DFT results

In2UBr4F2 (space group C2/m) by r2SCAN+rVV10 → electron mass (at 16° from [10−1]) 19 m_e, electron mass (along b) 37 m_e
Ba2SrBi2 (space group Ibam, no. 72) by r2SCAN+rVV10 → bulk modulus 25 GPa
Ba3GeO5 (space group I4/mcm, no. 140), n-type carriers by HSE06 + spin-orbit coupling → Seebeck coefficient at 600 K (doping 1e+18 per cm³) -487 μV/K, Seebeck coefficient at 600 K (doping 1e+19 per cm³) -294 μV/K, Seebeck coefficient at 600 K (doping 1e+20 per cm³) -144 μV/K, Seebeck coefficient at 600 K (doping 1e+21 per cm³) -99 μV/K
Sr2AgGa7 (space group P-4m2, no. 115) by r²SCAN → mean interband ε2 from 800 to 2500 nm 27
YMgAu4Al2 (space group R-3m, no. 166) by r²SCAN → interband ε2 (3 eV) 12, interband ε2 (5 eV) 5.2
Sn3ZnO4 (space group Amm2) by MACE-MPA-0+D3(BJ) (machine-learned potential) → volume 18.0 Å³ per atom
ErMnGe (space group Pnma), (201) surface by r²SCAN → surface energy 1.47 J/m²
Ca5Ag2Au (space group I4/mcm) by r²SCAN → energy of formation -0.40 eV per atom